Compound  Symmetry  Theory  Unit cell volume (Z = 1) [Å³]
InGa2P3  P3m1  SG4  130.0